Computed values

BeN2Zr [No. 122] was studied in DFT (r2SCAN), where its volume of the unit cell equals 161.1 Å³, its number of atoms in the cell equals 16 and its volume per atom equals 10.07 Å³.
B2C3U3 [No. 65] was studied in DFT (r2SCAN), where its cell volume equals 210.6 Å³, its number of formula units Z equals 2 and its volume per atom equals 13.16 Å³.
Ba2Cu2In [No. 71] was studied in DFT (PBEsol), where its unit cell volume equals 266.4 Å³ and its number of formula units Z equals 2.
Cs2F6Ru [No. 139] was studied in DFT (r2SCAN), where its volume of the conventional unit cell (Z = 2) equals 368.8 Å³.
Within DFT (PBEsol), FeTi2S2Se2 [C2/m] is found to have a unit-cell volume of 218.6 Å³, a number of atoms in the cell of 14 and a volume per atom of 15.61 Å³.
Cl6CrNiRb [No. 146] was studied in r2SCAN+rVV10, where its unit cell volume (hexagonal axes, 27 atoms) equals 630.5 Å³.
Within DFT (r2SCAN), AlB3Ni6 [No. 36] is found to have a unit cell volume (Z = 4) of 381.2 Å³ and a volume per atom of 9.530 Å³.
Within DFT (r2SCAN), PbSSe4Zn4 [No. 119] is found to have a cell volume of 494.2 Å³ and a number of formula units Z of 2.